Calculated properties

* CsAg$_2$BiS$_3$ [P2$_1$/c]: r2SCAN+rVV10 bulk/shear modulus ratio 3.36, longitudinal sound velocity 2.78 km s⁻¹, shear wave velocity 1.28 km s⁻¹, average elastic wave velocity v$_m$ 1.45 km s⁻¹, θ$_D$ 145 K, theoretical minimum κ$_L$ 0.34 W m-1 K-1
* Mg$_6$Ir$_2$Rh [P$\bar{3}$m1]: PBEsol ΔE$_f$ -0.28 eV atom⁻¹
* In$_2$AlGaS$_6$ [P1]: PET-MAD-S 1.6 (machine-learned potential) softest optical mode frequency at q = 0 (negative if unstable) 54.67 1/cm
* Fm-3m Co2FeSi(100) on I-42m Cu2HgGeS4(001): r2SCAN+rVV10 closest atomic contact across the interface 2.22 Å, interface dipole barrier -0.06 eV
* Cu$_6$InO$_8$Cl [Fm$\bar{3}$m]: HSE06 calculated bandgap E$_g$ for a single spin orientation 2.46 eV
* Na$_2$AgTlF$_6$ [R3], under biaxial strain of -3% in the (11$\bar{2}$0) plane: PBEsol CBM effective mass 0.57 mₑ
* K3Sc2InTe6 [C2/m]: r2SCAN+rVV10 energy above the convex hull 50 meV atom⁻¹, cohesive energy E$_c$ 3.64 eV atom⁻¹, density 4.62 g/cm³, heat of formation with spin-orbit effects included -1.227 eV atom⁻¹
* Ca$_2$GaSbSe$_5$ [Cmc2$_1$]: r2SCAN+rVV10 electron m* (∥ a) 0.14 mₑ, electron m* (∥ c) 0.31 mₑ, electron effective mass along [010] 0.59 mₑ